crystal & space group & method & result \\
\hline
Lu$_8$Ca$_3$SrO$_{16}$(1 0 0) slab & Pm & r2SCAN & surface energy 1.3 J/m^2 \\
CrHoO$_3$ & Pnma & r2SCAN+U & avg. on-site spring constant k of Ho 235 N/m; avg. on-site spring constant k of Cr 382 N/m; avg. on-site spring constant k of O 215 N/m \\
wolframite-type ScNbO4 & P2/c & r2SCAN & density 4.80 g/cm3; ΔE vs. competing phases -54 meV atom⁻¹; atomisation energy per atom 7.00 eV/atom \\
PN$_2$H & P2/c & r2SCAN & phosphorus 3p occupation number per atom 1.5; phosphorus 3p band centre (filled states only, valence band top at zero) -7.02 eV; nitrogen 2p occupation number per atom 4.4; nitrogen 2p band centre (filled states only, valence band top at zero) -3.98 eV; hydrogen 1s occupation number per atom 0.4; hydrogen 1s band centre (filled states only, valence band top at zero) -7.44 eV \\